Computed values

- La₂HgC₂ (lanthanum mercury carbide) [I4/mmm]: DFT (PBEsol) ΔE_f 0.04 eV atom⁻¹
- intermetallic CaIn₆ [P4/nbm]: DFT (r2SCAN) volume 27.4 Å³ per atom
- phosgenite (Pb₂(CO₃)Cl₂): DFT (r2SCAN) elastic tensor component C11 74.2 GPa, elastic tensor component C12 41.0 GPa, elastic tensor component C13 24.3 GPa, elastic tensor component C33 88.5 GPa, elastic tensor component C44 11.1 GPa, elastic tensor component C66 25.8 GPa
- Al₂B₃N₄As [Imm2]: TASK calculated minimum direct band gap 1.095 eV
- Hf₂ON₂ [P1]: DFT (r2SCAN) shortest Hf–N bond length 2.06 angstrom, shortest Hf–O bond length 2.13 angstrom
- La3ZrAl8 [R3m]: DFT (r2SCAN) shear modulus 52.5 GPa, Young's modulus E 129 GPa, ν 0.23, calculated density 4.72 g/cm3, bulk modulus 78.9 GPa, universal elastic anisotropy index 0.19
- intermetallic Mn₂FeRu [Pmm2], external pressure of 4 GPa: r2SCAN+rVV10 density of electronic states g(E) within roughly 0.2 eV on either side of the Fermi level 1.068 states/eV per atom, average electron speed at the Fermi level 3.418 10⁵ m/s
- amorphous WAl alloy (atomic ratio W:Al = 70:30): DFT (r2SCAN) (remark: a learned potential made the glass) mass density (ρ) 14.27 g/cm3, average coordination number 12.5, mean bond length 2.828 angstrom, per-atom formation energy 0.234 eV atom⁻¹
- rutile TiO₂, diffusion of interstitial Au, q=+1: RPA+ on r2SCAN's orbitals (remark: this method missed its lab check) ΔE_m ([0 0 1] direction) 0.57 eV
- Cd₃O₂S [Cc], O-site vacancy, at (0.41, 0.26, 0.64) on Wyckoff site 4a, growth optimized to form this defect: r2SCAN with HSE06 band edges (remark: further charges may be stable) midgap formation energy -0.65 eV
- MgV2O4 [I41/a], (101) surface, ending in half a plane of V over Mg: r2SCAN+U vertical relaxation of surface vanadium (negative towards the centre of the slab) -0.11 angstrom
- C₁₂H₁₁NO₄ [P1̄]: r2SCAN+rVV10 valence-band hole effective mass at an angle of 7° to a 7.3 m_0, m_h at 7° to the (001) plane normal 44 m_0
- In₆S₇ (indium sulfide) [P2₁/m], (001) face: DFT (r2SCAN) (remark: may be polar) specific surface energy 0.36 J/m²
- CdGaON [Pca21], Cd vacancy, in equilibrium with the phases into which the crystal would decompose: r2SCAN with HSE06 band edges defect formation energy ΔH_D,q (q = +4, E_F = E_V) 3.19 eV, defect formation energy ΔH_D,q (q = -1, E_F = E_V) 4.65 eV, defect formation energy ΔH_D,q (q = -2, E_F = E_V) 6.27 eV
- Pnma NiSi(001) on P-3m1 Cs2PtC2(10-10): r2SCAN+rVV10 with HSE06 band edges (remark: this method failed a lab check: a barrier's change between two metals on one substrate) φ_Bn 1.22 eV, φ_Bp 0.30 eV
- wurtzite AlN, migration of the Y_Al–V_Al pair, q=-3: hybrid DFT (HSE06) E_m in the (0 0 1) plane 2.88 eV, highest transition state energy for dopant hopping 0.66 eV
- P-43m Cu3VSe4(110) on P-4m2 Ga2AsP(112) [zincblende (110)]: r2SCAN+rVV10 shortest nearest-neighbor distance across the interface 2.19 angstrom
- LaCuZn2Al [Imm2]: DFT (r2SCAN) (remark: metallic, and in good metals electrons carry most of the heat) Pugh's ratio B/G 2.52, longitudinal wave speed c_L 4.46 km/s, transverse sound velocity 2.27 km/s, mean acoustic wave velocity 2.54 km/s, Debye temperature θ_D 284 K, minimum lattice contribution to the thermal conductivity 0.70 W/(m·K)
- Fr₂RbZrOF₅ [I4mm]: DFT (r2SCAN) shortest Zr–O bond length 1.86 angstrom, shortest Zr–F bond length 2.07 angstrom, shortest Rb–F bond length 2.71 angstrom, shortest Fr–F bond length 3.31 angstrom
- RbNa₂SbO₄ [I4̄2m], under biaxial strain of +3% in the (001) plane: HSE06+BSE (remark: doubtful: the reference from which the result counts may be unsound) E_b^exc of the direct-exciton ground state 1.671 eV
- intermetallic BaHfIrAl [F4̄3m]: BEEF-vdW lowest zone-centre optic mode frequency (negative when imaginary) 85.50 cm^-1, energy at which optical absorption first reaches 10 per micrometre 0.795 eV, reflectance (589 nm) 65.05 %, optical constant n at 589 nm 3.716, optical extinction coefficient at a wavelength of 589 nm 4.504, optical constant n at 193 nm 1.244
- Rb3CeV2O8 [P-3m1]: r2SCAN+U shifted to the HSE06 gap static refractive index n(0) 1.79, high-frequency dielectric constant ε_∞ 3.20, optical constant n at 589 nm 1.82, long-wavelength birefringence 0.052, birefringence at 589 nm 0.054, photon energy at which the direct absorption coefficient reaches 1 μm⁻¹ 5.66 eV
- Hf₂Zr₂O (hafnium zirconium oxide) [P4/mmm]: DFT (r2SCAN) shear modulus 77.7 GPa, Young's modulus E 196 GPa, ν 0.26, calculated density 9.98 g/cm3, bulk modulus 138 GPa, universal elastic anisotropy index 0.32
- Ba₂ThZrS₆ (barium thorium zirconium sulfide) [P2₁/c]: r2SCAN+rVV10 Bader partial charge averaged over Ba sites 1.53 e, Bader partial charge averaged over Th sites 2.35 e, Bader partial charge averaged over Zr sites 2.24 e, Bader partial charge averaged over S sites -1.27 e